Calculated properties

V12O29 (C2/m), (100) surface, ending in half a plane of O over O and O | r2SCAN meta-GGA | surface energy 0.27 J/m2